Simulation summary

We ran r²SCAN on marcasite-type RuTe2 (space group Pnnm) and found that its net magnetic moment μ is 0.0 Bohr magnetons per atom.
In the lab, Sc3AlN (cubic, Pm-3m) shows a Young's modulus of 249 GPa. We ran GGA-PBEsol on Sc3AlN (space group Cmmm) and found that its near-Fermi-level density of states (DOS, window half-width ≈ 0.2 eV) is 0.552 states/eV per atom, its shear modulus (VRH average) is 74.61 GPa, its aggregate Young's modulus Y (VRH) is 181.3 GPa, its Hill-averaged Poisson ratio is 0.215, its polycrystalline longitudinal sound velocity is 7.706 km s⁻¹ and its shear sound speed (polycrystalline) is 4.643 km s⁻¹.
We ran r2SCAN+rVV10 on I41/amd Mo2N(100) on Fdd2 Y3Ge5(001), fit 2 and found that its separation work is 3.17 J m-2, its shortest interatomic distance across the interface is 2.12 Å and its interfacial contact potential is -0.389 eV.
We ran r2SCAN+rVV10 on InTaO4(010) with a Pt(001) overlayer and found that its vertical distance across the interface is 2.04 Å.
We ran r²SCAN on Cd1 O4 Rb2 Zn2 (space group No. 12) and found that its E_hull is 13 meV atom⁻¹, its cohesive energy of the solid is 3.32 eV per atom and its crystal density is 5.49 g/cm³.
We ran r²SCAN on Fe2 O7 Zn3 (space group No. 36) and found that its Curie–Weiss temperature is -236 K.
When ordered Bi2Te0.5S2.5 (space group No. 12) is calculated with HSE06+SOC, the intrinsic thermopower at 300 K with a scattering rate proportional to the density of states is -429 μV K⁻¹, the intrinsic thermopower at 600 K with a scattering rate proportional to the density of states is -282 μV K⁻¹ and the intrinsic thermopower at 900 K with a scattering rate proportional to the density of states is -221 μV K⁻¹.
We ran r²SCAN on Pd2Au3Sn2 (space group C2/m) and found that its D(EF) with spin-orbit interaction is 0.26 per eV per atom.
We ran HSE on Bi2 Cs2 K2 Zn1 (space group No. 166) (remark: without LO-TO splitting) and found that its highest-frequency Γ mode without LO–TO splitting is 244 1/cm.
When Ca4 Fe1 Sn8 (space group No. 25) is calculated with r²SCAN, the D(EF) with spin-orbit interaction is 0.55 per eV per atom.
When Sr2Au15In2 (space group R-3m) is calculated with r²SCAN, the 5d orbital population per Au atom (occupied states) is 9.8, the gold 5d band centre (filled states only, Fermi level at zero) is -4.50 eV, the 5s orbital population per In atom (occupied states) is 1.5, the indium 5s band centre (filled states only, Fermi level at zero) is -5.29 eV, the 5p orbital population per In atom (occupied states) is 2.3 and the indium 5p band centre (filled states only, Fermi level at zero) is -3.77 eV.
When FeCo (space group Fd-3m) (at 300 K) is calculated with r²SCAN, the median free path ℓ of the phonons that carry heat is 47 nm, the median vg of heat-carrying phonons is 2.9 km s⁻¹ and the median heat-carrier lifetime is 16 ps.
When V1 W1 (space group No. 227) (keeping the TaW lattice) is calculated with GGA-PBEsol, the near-Fermi-level density of states (DOS, window half-width ≈ 0.2 eV) is 1.127 states/eV per atom and the ⟨vF⟩ is 4.247 10⁵ m/s.
We ran PBEsol+SOC on Ge1 Ir1 Mo1 (space group No. 216) and found that its formation energy from the elements is -0.1 eV per atom.
When C3 Sb4 Sc10 (space group No. 139) is calculated with r²SCAN, the N(EF) is 0.71 per eV per atom.
We ran r²SCAN on the (110) facet of Mn3 Ru1 Sc2 (space group No. 12) (terminated by a half layer of Mn over Sc) and found that its average surface stress (fxx + fyy)/2 (positive in tension) is 0.9 N/m.
We ran r²SCAN on In1 Pd2 Pt6 (space group No. 136) and found that its 5p orbital population per In atom (occupied states) is 2.1 and its indium 5p band centre (filled states only, Fermi level at zero) is -4.41 eV.
When Ag1 F3 Mg1 (space group No. 62) is calculated with r²SCAN, the 4d orbital population per Ag atom (occupied states) is 10, the band center ε_4d − E_VBM of occupied Ag states is -0.44 eV, the 2p orbital population per F atom (occupied states) is 5.8 and the band center ε_2p − E_VBM of occupied F states is -3.55 eV.
When a Pm-3m RuAl(111)/P21/m V2O5(001) stack is calculated with r2SCAN+rVV10, the shortest interatomic distance across the interface is 1.77 Å and the dipole-induced potential shift at the interface is -2.57 eV.
We ran rVV10 on ordered NbS1.25Se0.75 (space group No. 156) and found that its B0 is 49 GPa.
We ran r²SCAN on C1 Ga1 La1 Ru2 (space group No. 63) and found that its average volume per atom is 17 Å³/atom.
When Cu3 I5 Te1 Zr1 (space group No. 144) is calculated with HSE, the calculated band gap is 1.8 eV.
When Bi2 Mn1 Te4 (space group No. 166) (T = 300 K) is calculated with r2SCAN+rVV10, the median free path ℓ of the phonons that carry heat is 15 nm, the median vg of heat-carrying phonons is 1.2 km s⁻¹ and the median heat-carrier lifetime is 12 ps.
When CaCd2NpO6 (space group R3) is calculated with r2SCAN+U, the ⟨V_Bader⟩(Ca) is 11.6 Å3, the ⟨V_Bader⟩(Cd) is 15.4 Å3, the ⟨V_Bader⟩(Np) is 14.0 Å3 and the ⟨V_Bader⟩(O) is 14.2 Å3.
When Ir5 Zn1 (space group No. 123) is calculated with r²SCAN, the ε1 at 633 nm is -12 and the ε″(633 nm) is 33.
We ran r²SCAN on Sc1 Y3 Zn2 (space group No. 123) and found that its L* (CIELAB colour) is 75, its CIE 1976 a* coordinate is -2, its b* is 0.00 and its chroma (C*ab) is 2.
We ran N12 on I1 O1 Rb3 (space group No. 221) and found that its B0 is 16 GPa.
When Ba2 Bi6 Rh1 (space group No. 164) is calculated with r2SCAN+rVV10, the mean atoms-in-molecules (AIM) charge on Ba is 1.23 e, the mean atoms-in-molecules (AIM) charge on Rh is -0.60 e and the mean atoms-in-molecules (AIM) charge on Bi is -0.31 e.
When Ag4 Mg2 Sc3 (space group No. 164) is calculated with r²SCAN, the N_3d(EF) of Sc in states/(eV·Sc atom) is 1.55 and the N_4d(EF) of Ag in states/(eV·Ag atom) is 0.064.
We ran r2SCAN-L on NbMo (space group Imma) and found that its calculated band gap is 0.0 eV.
We ran HSE on the (001) surface of KNbF6 (space group P42/mcm) (ending in half a plane of K over 2 F, from the bulk band edges) and found that its VBM depth below vacuum is 10.0 eV.
As measured, Fe (γ, Fm-3m) has an ordered moment of 0.7 μB (for Fe, neutron diffraction). When Fe (space group No. 225) (two-up, two-down spin sequence) is calculated with HSE, the near-Fermi-level density of states (DOS, window half-width ≈ 0.4 eV) is 0.431 states/eV per atom and the largest local spin magnetic moment μ_spin is 2.788 μB.